DFT results

PBE gives CuRh intermetallic (P4/mmm) a cell volume V of 26.43 Å³ and a number of atoms in the cell of 2.
r2SCAN predicts that Al2TaNbS8 (Immm) has a unit cell volume of 478.0 Å³ and a number of atoms in the cell of 24.
PET-OMat-S (machine-learned potential) gives Zr2RuPtNi2Si4 (C222) a unit cell volume of 296.8 Å³ and a number of formula units Z of 2.
r2SCAN gives Sr3C4Te (C2/m) a unit cell volume of 378.4 Å³ and a number of atoms in the cell of 16.
PBEsol predicts that GaAl3PAs3 (Cm) has a unit cell volume of 354.7 Å³ and a number of formula units Z of 2.
PBEsol gives scandium bismuth selenide (Sc2BiSe) (R3m) a cell volume V (hexagonal axes, Z = 3) of 274.0 Å³.
PBEsol gives AsPTe2S4 (P1) a unit cell volume (8 atoms) of 224.5 Å³.
PET-OMat-S (machine-learned potential) gives GaAl4BAs6 (Cm) a unit cell volume of 525.2 Å³ and a number of formula units Z of 2.